Computed values

We ran vdW-DF3-opt1 on Zr2AlC MAX phase and found that its density of states within about 0.2 eV of the Fermi level is 0.350 states/eV per atom.
When ScCo2Si3 in C2/m is calculated with r2SCAN, the colour CIELAB (L*) is 74, the colour CIELAB (a*) is -1, the colour CIELAB (b*) is 0.00 and the colour CIELAB (C*) is 1.